Computed values

With r2SCAN meta-GGA, we obtain for Eu(N3)F (P4/nmm) a unit cell volume (10 atoms) of 138.4 Å³ and a volume per atom of 13.84 Å³.

With r2SCAN+rVV10, we obtain for Cu2MgSi2Sr (P-3m1) a conventional cell volume of 108.3 Å³, a number of formula units Z of 1 and a volume per atom of 18.06 Å³.

With EAM (force field), we obtain for L12 Cu3Pt a cell volume V of 47.19 Å³, a number of formula units Z of 1 and a volume per atom of 11.80 Å³.

With r2SCAN meta-GGA, we obtain for BeCdSe2 (I-42d) a cell volume of 354.8 Å³, a number of atoms in the cell of 16 and a volume per atom of 22.18 Å³.

With PBEsol+U, we obtain for zinc-blende CdS (F-43m) a volume of the unit cell of 198.6 Å³, a number of atoms in the cell of 8 and a volume per atom of 24.83 Å³.

With r2SCAN meta-GGA, we obtain for Zn3InGaO6 (R3m) a unit-cell volume (hexagonal axes, Z = 3) of 387.5 Å³.

Calculations on Mg2PbGeSb4 (I-4) with HSE06 hybrid DFT yield a volume of the unit cell (16 atoms) of 539.5 Å³.

With r2SCAN meta-GGA, we obtain for CGe2 (I-4m2) a volume of the unit cell (Z = 4) of 180.7 Å³ and a volume per atom of 15.05 Å³.

With MACE-MPA-0+D3(BJ) (machine-learned potential), we obtain for scandium niobate (P-4m2) a unit cell volume (Z = 1) of 63.82 Å³.

With r2SCAN meta-GGA, we obtain for As2In6PSb3 (Cm) a volume of the conventional unit cell of 629.4 Å³ and a number of formula units Z of 2.

Calculations on Cl2Hg2In4O2S5 (Pm) with r2SCAN+rVV10 yield a unit-cell volume (30 atoms) of 693.9 Å³.

Calculations on Pd2Zn3Zr (P4mm) with DFT (PBEsol) yield a cell volume (6 atoms) of 90.83 Å³.

With DFT-LDA, we obtain for As4Ga7P2Sb (R3m) a volume of the conventional unit cell (hexagonal axes) of 945.4 Å³ and a number of atoms in the cell of 42.

With DFT (PBEsol), we obtain for ScGaS2Se (P2/m) a unit cell volume of 108.0 Å³ and a number of formula units Z of 1.

With DFT (PBE), we obtain for Cs3O2Pt (P42/mnm) a volume of the unit cell (Z = 2) of 363.0 Å³ and a volume per atom of 30.25 Å³.

With DFT (PBEsol), we obtain for CdMg2Se4Zn (Cm) a unit cell volume of 411.1 Å³ and a number of formula units Z of 2.